Simulation summary

Task: estimate the MACE-MPA-0 (machine-learned potential) result for Ga4P2AsSb (R3m).
Answer: volume of the unit cell (hexagonal axes) 567.1 Å³ and number of atoms in the cell 24

Task: estimate the r2SCAN+rVV10 result for KNaTeS2 (Cmc21).
Answer: unit cell volume 520.8 Å³ and number of formula units Z 4

Q: What does RPBE give for monoclinic Pd₃Sb₂Se₂ (C2/m)?
A: The unit-cell volume (28 atoms) is 623.0 Å³ and the volume per atom is 22.25 Å³.

Q: What does PBE give for rhombohedral SnSiGeC (R3m)?
A: The volume of the unit cell (hexagonal axes, Z = 3) is 228.7 Å³.

Task: estimate the BEEF-vdW result for MgCdB4 (Pmmm).
Answer: unit cell volume 62.67 Å³ and number of formula units Z 1

Task: estimate the r²SCAN result for tetragonal terbium nickel antimonide TbNi₂Sb₂ (P4/nmm).
Answer: unit cell volume 191.6 Å³ and number of atoms in the cell 10

Task: estimate the r2SCAN+U result for monoclinic Cu₃CoCl₂F₆ (C2/m).
Answer: conventional cell volume (Z = 2) 334.8 Å³

Task: estimate the r²SCAN result for orthorhombic Cd₃SSe₂ (Immm).
Answer: volume of the unit cell 264.8 Å³ and number of formula units Z 2